DFT results

crystal & theory & remark & result \\
\hline
Zr(0001) in contact with rhombohedral oxyfluoride-type YOF(0001) & r²SCAN+rVV10 & this method failed a lab check: a work of adhesion's change between two substrates & ideal work of separation (W_sep) 0.80 J/m²; W_adh (upper limit 2 × metal surface energy) 0.80 J/m²; Young's contact angle 126 ° \\
Au(111)/Cu₃Ge(100), lattice match 3 & r²SCAN+rVV10 & - & separation work 2.30 J/m²; shortest nearest-neighbor distance across the interface 2.54 Å; contact potential 0.315 eV \\
Im-3m Cr(100) on P-6m2 MoP(10-10) & r²SCAN+rVV10 & - & separation work 3.49 J/m²; shortest nearest-neighbor distance across the interface 2.26 Å; contact potential -1.58 eV \\
TbPO₄(100)/InSe(0001) (P6₃/mmc) & r²SCAN+rVV10 & - & separation work 0.30 J/m²; shortest nearest-neighbor distance across the interface 3.06 Å; dipole-induced potential shift at the interface -0.02 eV \\